GGA-PBEsol predicts that Al7Mg2 (#162) has a density of 2.51 g/cm³, an energy above competing phases of 25 meV/atom and a states at Fermi level of 0.42 per eV per atom.